Calculated properties

Task: estimate the DFT (LDA) result for FeBa$_{2}$O$_{5}$ (I4mm, tetragonal) (120° spin-spiral state) (remark: doubtful: the average over energy may be far from the value at the Fermi level itself, and can even change the other way).
Answer: D(E) averaged from about 0.4 eV below to about 0.4 eV above E$_{F}$ 0.437 states/eV per atom

Q: What does r2SCAN+rVV10 give for the (0 0 1) surface of TiCs$_{2}$Te$_{3}$ (Cmcm, orthorhombic)?
A: The specific surface energy is 0.3 J m⁻².

Task: estimate the DFT-r2SCAN result for Pt$_{2}$Te$_{2}$SeS (Pm, monoclinic).
Answer: D$_{calc}$ 9.125 g/cm^3, mean distance to the closest neighbouring atom 2.553 angstrom, cell length a 5.324 angstrom, lattice parameter b 3.864 angstrom, c lattice constant 6.690 angstrom and conventional-cell β 90.22 deg

Task: estimate the PET-MAD-S 1.6 (machine-learned potential) result for Sc4Pd4Ag3Au (Imm2).
Answer: volume per atom 18 Å3/atom

Q: What does DFT-r2SCAN give for BiSn$_{2}$La$_{4}$ (I-42d, tetragonal)?
A: The net magnetization is 0.038 T and the spin polarization at E$_{F}$ is 40 %.

Q: What does DFT-r2SCAN give for MoCu$_{5}$O$_{4}$ (P2$_{1}$/c, monoclinic)?
A: The formation energy from the elements is -0.9 eV/atom.

Task: estimate the DFT-HSE06 result for the hafnium-gallium pair (HfSi–GaSi) in alpha-quartz SiO$_{2}$ (remark: Ga_Si–Hf_Si(+1) has rearranged away from the named sites; the host may rearrange around Ga_Si–Hf_Si(+1); shallow levels aren't counted).
Answer: upper limit of the stable charge-state range 1 e

Q: What does DFT-r2SCAN give for InCuIr$_{2}$B (P4/mmm, tetragonal)?
A: The plasma frequency is 4.64 eV, the root-mean-square Fermi velocity is 7.90 ×10⁵ m/s, the ρ·λ is 18.8 ×10⁻¹⁶ Ω m², the minimum plasma frequency is 3.83 eV, the maximum plasma energy ħω_p is 5.94 eV and the resistivity scaling figure of merit ρλ for the best axis is 12.0 ×10⁻¹⁶ Ω m².

Task: estimate the DFT-r2SCAN result for the (3 1 -2) surface of Zr$_{3}$Hf$_{2}$N$_{4}$ (C2/m, monoclinic).
Answer: specific surface energy 1.6 J m⁻²

Task: estimate the DFT-HSE06 result for Tl2TiCl5F (I4mm).
Answer: calculated min. direct gap 3.03 eV, calculated band gap including spin-orbit coupling 2.76 eV and calculated minimum vertical band gap in the presence of SOC 3.03 eV

Task: estimate the DFT-r2SCAN result for PdHfMg (P4/nmm, tetragonal).
Answer: unsigned quadrupole coupling constant (QCC) of Hf 936 MHz, highest zero-field quadrupole resonance frequency of the Hf nuclei 201 MHz, electric field gradient (EFG) V$_{zz}$ at palladium nuclei -3.82 ×10²¹ V/m², η of the EFG at Pd 0.00, unsigned quadrupole coupling constant (QCC) of Pd 61.0 MHz and highest zero-field quadrupole resonance frequency of the Pd nuclei 18.3 MHz

Task: estimate the DFT-r2SCAN result for a neutral Mg-on-Au antisite (next to 3 In and 6 Mg) in MgAuIn (P-62m) (27-atom cell).
Answer: D(E) averaged from about 0.4 eV below to about 0.4 eV above E$_{F}$ 0.300 states/eV per atom

Task: estimate the r2SCAN+U result for Ag$_{2}$CrO$_{6}$P (C2/m, monoclinic).
Answer: electric field gradient (EFG) V$_{zz}$ at phosphorus nuclei 1.06 ×10²¹ V/m² and η of the EFG at P 0.49

Q: What does DFT-r2SCAN give for Cu$_{2}$AgTeS (P2$_{1}$/m, monoclinic)?
A: The volume-specific absorption cross-section σ$_{abs}$/V of a small sphere in H₂O (400–700 nm) is 8.5 μm²/μm³ and the volume-specific absorption cross-section σ$_{abs}$/V of a small sphere in H₂O (700–1350 nm) is 20 μm²/μm³.

Task: estimate the r2SCAN+rVV10 with HSE06 band edges result for a vacancy on the sulfur sublattice (VS) in InS (R3m, rhombohedral) (at (0, 0, 0.5) on Wyckoff site 3a, growth optimized to form this defect).
Answer: ΔH$_{f}$ (E$_{F}$ = E$_{VBM}$ + E$_{g}$/2) 1.09 eV

Task: estimate the r2SCAN+rVV10 result for Y$_{2}$BaCl$_{8}$ (C2/c, monoclinic).
Answer: electric field gradient (EFG) V$_{zz}$ at barium nuclei -6.81 ×10²¹ V/m², η of the EFG at Ba 0.76, unsigned quadrupole coupling constant (QCC) of Ba 38.9 MHz, highest zero-field quadrupole resonance frequency of the Ba nuclei 21.2 MHz, electric field gradient (EFG) V$_{zz}$ at yttrium nuclei -5.73 ×10²¹ V/m² and η of the EFG at Y 0.76

Q: What does DFT-HSE06 give for Co$_{3}$Cs$_{4}$F$_{10}$ (P-1, triclinic)?
A: The largest unsigned sphere-projected magnetic moment among cobalt sites is 2.64 Bohr magnetons.

Task: estimate the r2SCAN+rVV10 result for CdThBr6 (R-3).
Answer: mean Bader charge on cadmium atoms 1.12 e, mean Bader charge on thorium atoms 2.47 e and mean Bader charge on bromine atoms -0.60 e

Q: What does r2SCAN+rVV10 give for AsOCl (P2$_{1}$/c, monoclinic)?
A: The mean Bader charge on arsenic atoms is 1.72 e, the mean Bader charge on oxygen atoms is -1.20 e and the mean Bader charge on chlorine atoms is -0.52 e.

Q: What does DFT-r2SCAN give for PtNiPd$_{2}$Si$_{2}$ (P2$_{1}$/m, monoclinic) (periodic 4/4 multilayer)?
A: The volume per atom is 14 Å3/atom.

Task: estimate the r2SCAN with hybrid band edges result for SiTiO$_{4}$/GaN (remark: a learned potential made the glass).
Answer: E$_{v}$(GaN) - E$_{v}$(SiTiO$_{4}$) 1.85 eV

Task: estimate the r2SCAN+rVV10 result for the Cu(111)–TaSi$_{2}$(11−21) interface.
Answer: work of separation 3.26 J m⁻², metal–substrate work of adhesion W$_{a}$ (not exceeding 2σ_metal) 3.26 J m⁻², contact angle (CA) 41 deg and interlayer distance at the interface 1.85 angstrom

Q: What does r2SCAN+D3(BJ) give for YLiCl$_{4}$ (C2/m, monoclinic)?
A: The calculated electronic band gap is 4.1 eV.

Task: estimate the DFT-r2SCAN result for ordered RuGa$_{0.5}$Al$_{0.5}$ (Fm-3m, cubic).
Answer: compression modulus 226 GPa

Task: estimate the PBEsol+SOC result for Cu$_{4}$NbLi (F-43m, cubic).
Answer: D(E) averaged from about 0.2 eV below to about 0.2 eV above E$_{F}$ 0.684 states/eV per atom

Task: estimate the PBEsol+DMFT result for MnSn$_{2}$Se$_{3}$S$_{3}$ (Cm, monoclinic) (+0.5% (001) biaxial strain).
Answer: largest long-lived d-shell local moment in the paramagnetic state 3.422 Bohr magnetons and maximum equal-time d-shell moment 3.628 Bohr magnetons

Task: estimate the r2SCAN with HSE06 band edges result for a zinc antisite on the selenium site (ZnSe) in wurtzite ZnSe.
Answer: 300 K emission peak width (FWHM) for capture of a VBM hole by the +1 charge state 0.39 eV

Q: What does r2SCAN+rVV10 give for SrMg(110) on LuRh$_{2}$(110)?
A: The work of separation is 2.64 J m⁻², the shortest nearest-neighbour distance across the interface is 2.59 angstrom and the contact potential difference (CPD) is -1.45 eV.

Task: estimate the SevenNet-0 (machine-learned potential) result for Pt2ZnAl (P4/mmm).
Answer: formation energy from the elements -0.8 eV/atom

Task: estimate the DFT-HSE06 result for moganite-type AlPO4 (P2/c).
Answer: calculated electronic band gap 7.7 eV
As measured, AlPO4 (phase not stated) has an optical gap of 8.1 eV.

Task: estimate the DFT-PBEsol result for Si3GeN4 (Pm).
Answer: effective mass of electrons 0.42 m0

Task: estimate the DFT-r2SCAN result for Nb$_{3}$TiCN$_{3}$ (P3m1, trigonal) (+0.8% (0001) biaxial strain).
Answer: calculated electronic band gap 0.0 eV